Calculated properties

(100)-oriented sodium metasilicate surface (Cmc21); HSE06, as a correction to r2SCAN+rVV10; surface ionisation energy calculated with HSE06: 5.62 eV; E_vac − E_CBM (HSE06, most stable face): -0.19 eV
(110)-oriented zinc silicate-II surface; HSE06, as a correction to r2SCAN+rVV10 (remark: about 1.3 eV less on a face of like energy); surface ionisation energy calculated with HSE06: 9.02 eV; E_vac − E_CBM (HSE06, most stable face): 4.23 eV
(0001)-oriented boron monoselenide surface (R-3m); HSE06, as a correction to r2SCAN+rVV10; surface ionisation energy calculated with HSE06: 5.10 eV; E_vac − E_CBM (HSE06, most stable face): 2.67 eV
(110)-oriented AgC2LaO6 surface (Pmc21); HSE06, as a correction to r2SCAN+rVV10; surface ionisation energy calculated with HSE06: 4.79 eV; surface EA (HSE06): 0.50 eV
(010)-oriented BiO4Sc surface (Cmmm); HSE06, as a correction to r2SCAN+rVV10; surface ionisation energy calculated with HSE06: 8.60 eV; E_vac − E_CBM (HSE06, most stable face): 6.81 eV
(101)-oriented ordered Na2Se0.5S0.5 surface (P4/mmm); HSE06, as a correction to r2SCAN+rVV10; surface ionisation energy calculated with HSE06: 4.47 eV; E_vac − E_CBM (HSE06, most stable face): 1.04 eV